DFT results

compound & space group & system & theory & calculated band gap [eV] \\
\hline
La2Ag4ZnIn3 & Amm2 & +6.75% shear strain between [100] and [010] & HSE06 & 0.00 \\